Simulation summary

Compound	Space group	Functional	n(0)	Electronic contribution to the dielectric constant	Refractive index at 589 nm	Double refraction at long wavelengths	Birefringence at a wavelength of 589 nm	Lowest photon energy with direct absorption coefficient α_dir ≥ 1 μm⁻¹ [eV]
cesium hexafluoroiridate(IV)	P3̄m1, No. 164	r2SCAN shifted to the HSE06 gap	1.60	2.57	1.64	0.028	0.062	2.23